DFT-r2SCAN run on hexagonal niobium chromium boride (NbCrB₄) in P6/mmm finished: smallest boron–boron separation d_min = 1.76 Å, closest Cr–B contact distance = 2.33 Å, closest Nb–B contact distance = 2.45 Å
DFT-r2SCAN run on TiTa2Mn3 in P4/mmm finished: closest Ta–Mn contact distance = 2.61 Å, closest Ti–Mn contact distance = 2.61 Å
DFT-r2SCAN run on LaMgPd in Pmma finished: closest Mg–Pd contact distance = 2.72 Å, smallest palladium–palladium separation d_min = 2.87 Å, closest La–Pd contact distance = 2.98 Å
DFT-r2SCAN run on tetragonal Nb₅Si₂P in I4/mcm finished: smallest silicon–silicon separation d_min = 2.39 Å, closest Nb–Si contact distance = 2.57 Å, closest Nb–P contact distance = 2.71 Å
r2SCAN+rVV10 run on rhombohedral CuGeAsTe in R3m finished: closest Cu–As contact distance = 2.34 Å, closest Cu–Te contact distance = 2.49 Å, closest Ge–As contact distance = 2.55 Å
DFT-r2SCAN run on hexagonal cerium nickel boride (Ce₃Ni₁₃B₂) in P6/mmm finished: closest Ni–B contact distance = 2.03 Å, smallest nickel–nickel separation d_min = 2.44 Å, closest Ce–B contact distance = 2.84 Å, closest Ce–Ni contact distance = 2.84 Å
r2SCAN+U run on YNiPuO6 in P-31c finished: closest Pu–O contact distance = 2.00 Å, closest Ni–O contact distance = 2.06 Å, closest Y–O contact distance = 2.28 Å
DFT-r2SCAN run on orthorhombic intermetallic YFe₆Co₆ in Immm finished: smallest cobalt–cobalt separation d_min = 2.35 Å, smallest iron–iron separation d_min = 2.36 Å, closest Fe–Co contact distance = 2.41 Å, closest Y–Fe contact distance = 2.99 Å
DFT-r2SCAN run on tetragonal intermetallic HfCu₄Zn₅ in P4/mmm finished: closest Cu–Zn contact distance = 2.53 Å, closest Hf–Zn contact distance = 2.88 Å
DFT-r2SCAN run on hexagonal Zr₂SbP in P6₃/mmc finished: closest Zr–P contact distance = 2.61 Å, closest Zr–Sb contact distance = 2.96 Å
r2SCAN+rVV10 run on LiTl2CmCl6 in P-1 finished: closest Li–Cl contact distance = 2.50 Å, closest curium–chlorine separation = 2.68 Å, closest Tl–Cl contact distance = 3.18 Å
r2SCAN+rVV10 run on monoclinic barium aluminum sulfide (Ba₂AlS₄) in P2₁/m finished: closest Al–S contact distance = 2.21 Å, closest Ba–S contact distance = 3.09 Å
DFT-r2SCAN run on orthorhombic intermetallic Ag₁₃Au₃ in Amm2 finished: closest Ag–Au contact distance = 2.89 Å, smallest silver–silver separation d_min = 2.90 Å
DFT-r2SCAN run on orthorhombic LaRu₂GeC in Cmcm finished: closest Ru–C contact distance = 1.86 Å, closest Ru–Ge contact distance = 2.57 Å, closest La–C contact distance = 2.80 Å
DFT-r2SCAN run on monoclinic Ac₂AgP₂O in C2/m finished: smallest phosphorus–phosphorus separation d_min = 2.24 Å, closest Ac–O contact distance = 2.50 Å, closest Ag–P contact distance = 2.50 Å
r2SCAN+U run on tetragonal copper iron oxide (CuFe₂O₄) in P4₁22 finished: closest Fe–O contact distance = 1.86 Å, closest Cu–O contact distance = 1.97 Å
DFT-r2SCAN run on Y2RuIr in Fm-3m finished: closest Y–Ir contact distance = 2.95 Å, closest Y–Ru contact distance = 2.95 Å
r2SCAN+rVV10 run on Tl3AgPu2Se6 in C2/m finished: closest Pu–Se contact distance = 2.83 Å, closest Ag–Se contact distance = 2.85 Å, closest Tl–Se contact distance = 3.24 Å
r2SCAN+rVV10 run on Bi2MnTe4 in R-3m finished: closest Mn–Te contact distance = 2.93 Å, closest Bi–Te contact distance = 3.03 Å
DFT-r2SCAN run on orthorhombic intermetallic TiCuGa in Cmcm finished: closest Cu–Ga contact distance = 2.57 Å, closest Ti–Cu contact distance = 2.62 Å
r2SCAN+U run on CsTlUBr6 in P-31c finished: closest U–Br contact distance = 2.80 Å, closest Tl–Br contact distance = 3.32 Å, closest Cs–Br contact distance = 3.64 Å
r2SCAN+rVV10 run on rhombohedral europium tin iodide (Eu₃SnI₈) in R3̄m finished: closest Sn–I contact distance = 3.20 Å, closest Eu–I contact distance = 3.23 Å
DFT-r2SCAN run on Sc6Sn2ON in Fm-3m finished: closest Sc–N contact distance = 2.20 Å, closest Sc–O contact distance = 2.24 Å, closest Sc–Sn contact distance = 3.14 Å
DFT-r2SCAN run on triclinic K₂SnSi₆O₁₅ in P1̄ finished: closest Si–O contact distance = 1.58 Å, closest Sn–O contact distance = 2.03 Å, closest K–O contact distance = 2.74 Å
DFT-r2SCAN run on rhombohedral cesium sodium technetium oxide (CsNaTc₂O₈) in R3̄m finished: closest Tc–O contact distance = 1.71 Å, closest Na–O contact distance = 2.52 Å, closest Cs–O contact distance = 3.00 Å
DFT-r2SCAN run on tetragonal lithium gold gallium selenide (LiAuGa₂Se₄) in I4̄ finished: closest Ga–Se contact distance = 2.42 Å, closest Li–Se contact distance = 2.54 Å, closest Au–Se contact distance = 2.61 Å
r2SCAN+U run on orthorhombic radium manganese fluoride (RaMnF₄) in Cmc2₁ finished: closest Mn–F contact distance = 2.06 Å, closest Ra–F contact distance = 2.70 Å
DFT-r2SCAN run on orthorhombic intermetallic BaRhPt in Imma finished: smallest platinum–platinum separation d_min = 2.78 Å, closest Rh–Pt contact distance = 2.80 Å, closest Ba–Rh contact distance = 3.27 Å
DFT-r2SCAN run on CuBO2 in I-42d finished: closest B–O contact distance = 1.49 Å, closest Cu–O contact distance = 2.11 Å
DFT-r2SCAN run on monoclinic strontium aluminum ruthenium oxide (Sr₆AlRu₂O₁₂) in C2/m finished: closest Al–O contact distance = 1.91 Å, closest Ru–O contact distance = 1.94 Å, closest Sr–O contact distance = 2.47 Å
DFT-r2SCAN run on triclinic RbNbO₃ finished: closest Nb–O contact distance = 1.78 Å, closest Rb–O contact distance = 2.76 Å
DFT-r2SCAN run on tetragonal KNaCmTaO₅ in P4/nmm finished: closest Ta–O contact distance = 1.84 Å, closest Na–O contact distance = 2.27 Å, closest curium–oxygen separation = 2.47 Å, closest K–O contact distance = 2.88 Å